1. BiOSe in I4/mmm, #139: PET-OMAD-S (machine-learned potential) elastic stiffness coefficient c44 6.93 GPa, Poisson's ratio (Voigt–Reuss–Hill average) 0.377
2. LaPdSb in F-43m: DFT (PBEsol) ρ_calc 7.940 g cm⁻³, average distance from each atom to its closest neighbor 2.921 Å, a-axis length 6.747 Å, average La-site bond length (4 nearest neighbors) 2.921 Å
3. MgN₂Zr in I4₁/amd, #141, p-type carriers: r2SCAN + SOC (remark: The undoped crystal's own electrons and holes change the coefficient by 10 μV/K or more up to 10¹⁸ per cm³ at 900 K, and the second set's often at heavier doping and lower temperature too. Those values hang on the gap, and on giving electrons and holes the same relaxation time. r2SCAN usually makes a gap too narrow. HSE06 gives these bands a gap of 1.57 eV) S (300 K, doping 1e+18 cm⁻³) 512 μV/K, S (300 K, doping 1e+19 cm⁻³) 320 μV/K, S (300 K, doping 1e+20 cm⁻³) 159 μV/K, S (300 K, doping 1e+21 cm⁻³) 52 μV/K
4. In6AsO12 in R-3: r2SCAN meta-GGA In 5s contribution to N(EF) in states per eV per In atom 0.003, In 5p contribution to N(EF) in states per eV per In atom 0.007, As 4s contribution to N(EF) in states per eV per As atom 0.001, As 4p contribution to N(EF) in states per eV per As atom 0.002, O 2p contribution to N(EF) in states per eV per O atom 0.72
5. As₄Ni₃PdTi₃ in Pm, #6: r2SCAN meta-GGA mean atomic volume 15.0 Å^3/atom
6. hexagonal lanthana in P3̄m1, #164, complex of aluminum incorporated on the lanthanum sublattice and hafnium incorporated on the lanthanum sublattice: r2SCAN meta-GGA complex binding energy (energy released on pairing) for (Al_La-Hf_La)⁺¹ formed from Al_La⁰ + Hf_La⁺¹ 0.40 eV
7. EuINa₂O₆ in P2₁/c, #14: r2SCAN meta-GGA electron density-of-states effective mass 11 mₑ, effective conduction band density of states (300 K) 9e+20 per cm³, CB1–CB2 separation within the CBM spin channel 0.00 eV, opposite-spin CB edge relative to the overall CB minimum 2.65 eV, hole mass 2.9 mₑ, hole density-of-states effective mass 2.0 mₑ
8. B₈FNSc₆ in R3m, #160: r2SCAN meta-GGA formation enthalpy -1.26 eV/atom
9. K3YIn2O6 in C2/m: r2SCAN meta-GGA energy above the convex hull 23 meV/atom, atomisation energy per atom 4.57 eV/atom, ρ_calc 4.91 g cm⁻³
10. ordered BaSn₀.₅Ge₀.₅ in P2₁/m, #11: r2SCAN meta-GGA volume-normalised absorption cross-section of a small spherical particle in water over 400–700 nm 12 μm²/μm³, volume-normalised absorption cross-section of a small spherical particle in water over 700–1350 nm 4.5 μm²/μm³
11. Zn4Ga in R-3m: r2SCAN meta-GGA L* value 93, CIELAB a* (+ red, − green) 4, b* (CIELAB color) 1, C* 4
12. FrRb2H3 in P-3m1: r2SCAN+rVV10 energy above the convex hull 6 meV/atom, ρ_calc 3.87 g cm⁻³, formation energy E_f calculated with spin–orbit coupling (SOC) -0.257 eV/atom
13. non-crystalline Al₀.₆₇Si₀.₃₃Ox: r2SCAN+rVV10 (remark: a learned potential made the glass) ⟨Z*⟩ of Al 2.76 e, ⟨Z*⟩ of O -1.73 e, ⟨Z*⟩ of Si 3.13 e
14. CsLiPaS3 in Cmcm: r2SCAN+rVV10 formation enthalpy -1.80 eV/atom
15. indium monosulfide in Pnnm, #58, -2.4% equibiaxial strain in (100): DFT (PBEsol) energy relative to the unstrained structure 5.159 meV/atom, average in-plane stress (tensile positive) -1.474 GPa
16. Cd6SSeTe4 in P-3m1: MACE-MPA-0 (machine-learned potential) (remark: without LO-TO splitting) ω_max(Γ) 163 1/cm